Computed values

## In3SbS2 (Pmn21)
r2SCAN+rVV10 results
DOS at EF with SOC: 0.31 per eV per atom

## Au5Sb (C2/m)
DFT-r2SCAN results
DOS at EF with SOC: 0.29 per eV per atom

## Hf3Se (Cmcm)
DFT-r2SCAN results
DOS at EF with SOC: 0.55 per eV per atom

## La3Ir2Ge4 (C2/m)
DFT-r2SCAN results
DOS at EF with SOC: 0.58 per eV per atom

## La2NiCu3Sb4 (P-4m2)
DFT-r2SCAN results
DOS at EF with SOC: 0.24 per eV per atom

## Co2TeSeBr2 (Pmm2)
r2SCAN+rVV10 results
DOS at EF with SOC: 0.16 per eV per atom

## U3TiGe5 (P63/mcm)
DFT-r2SCAN results
DOS at EF with SOC: 1.03 per eV per atom

## Pd5PbSb (P4/mmm)
DFT-r2SCAN results
DOS at EF with SOC: 0.40 per eV per atom

## HfMoSn (I4mm)
DFT-r2SCAN results
DOS at EF with SOC: 0.17 per eV per atom

## Ni21SnB20 (Pm-3m)
DFT-r2SCAN results
DOS at EF with SOC: 0.50 per eV per atom

## Sr8CuAu2 (C2/m)
DFT-r2SCAN results
DOS at EF with SOC: 0.85 per eV per atom

## Ag4Au5Bi (P4/mmm)
DFT-r2SCAN results
DOS at EF with SOC: 0.28 per eV per atom

## SrPd3Sn (Imma)
DFT-r2SCAN results
DOS at EF with SOC: 0.44 per eV per atom

## Ca2Au5Ge2 (P4/mmm)
DFT-r2SCAN results
DOS at EF with SOC: 0.25 per eV per atom

## FeCoPt2 (I4/mmm)
DFT-r2SCAN results
DOS at EF with SOC: 0.43 per eV per atom
spin-orbit-corrected cohesive energy E_coh: 5.16 eV/atom

## Pd8Si2Bi (C2/m)
DFT-r2SCAN results
DOS at EF with SOC: 0.38 per eV per atom

## Zr2Co2Ir (Immm)
DFT-r2SCAN results
DOS at EF with SOC: 0.79 per eV per atom
spin-orbit-corrected cohesive energy E_coh: 5.76 eV/atom

## Li3Pa3Se8 (R-3m)
r2SCAN+rVV10 results
DOS at EF with SOC: 0.65 per eV per atom

## Ca2IrGe2 (P4/mbm)
DFT-r2SCAN results
DOS at EF with SOC: 0.32 per eV per atom

## YNi4Au (F-43m)
DFT-r2SCAN results
DOS at EF with SOC: 0.84 per eV per atom

## Ca3Hf2ZrP6 (C2/m)
DFT-r2SCAN results
DOS at EF with SOC: 0.11 per eV per atom
spin-orbit-corrected cohesive energy E_coh: 5.15 eV/atom

## Ca2MgPt4Si3 (P-4m2)
DFT-r2SCAN results
DOS at EF with SOC: 0.48 per eV per atom
spin-orbit-corrected cohesive energy E_coh: 5.02 eV/atom

## TbAuIn (P-62m)
DFT-r2SCAN results
DOS at EF with SOC: 0.33 per eV per atom

## Hf3VS8 (C2/m)
r2SCAN+rVV10 results
DOS at EF with SOC: 0.07 per eV per atom
spin-orbit-corrected cohesive energy E_coh: 5.58 eV/atom